Calculated properties

crystal	symmetry	case	theory	remark	result
Ba3Al2MoO9	#164	-	DFT (r2SCAN)	without LO-TO splitting	highest phonon wavenumber at q = 0 (without LO–TO splitting) 746 cm^-1
La2CoPtGa4Al8	#139	-	DFT-PBEsol	-	electronic density of states near the Fermi level (within about 0.4 eV) 0.278 states/eV per atom
Fe(PO4)F	C2/c	-	r2SCAN+U	-	shear modulus G 31.3 GPa; Young's modulus of elasticity 68.9 GPa; Poisson's ratio σ 0.10; mass density 3.31 g/cm^3; bulk modulus B 14.8 GPa; elastic anisotropy (universal index) 5.4
Ta29AsN50	Amm2	(111) surface	DFT (r2SCAN)	may be polar	γ_surf 1.7 J m-2